Computed values

At the r2SCAN meta-GGA level, Ni3InAs (space group #57) shows an energy above hull (E_hull) of 24 meV per atom, a cohesive energy of the solid of 4.06 eV/atom, a DOS at the Fermi level of 0.49 per eV per atom, a bare Sommerfeld coefficient of 5.75 mJ/(mol K²) and a volumetric mass density of 8.88 g/cm^3. At the DFT (PBEsol) level, ScIr2In (space group #225) shows a lowest zone-centre optic mode frequency (negative when imaginary) of 136.8 cm^-1, a mean coefficient of linear thermal expansion at T = 300 K of 8.361 ppm/°C, an average Grüneisen parameter at 300 K of 2.036, a Cp at 300 K of 96.20 J/(mol K) and a standard entropy at 298.15 K of 138.04 J/(mol K).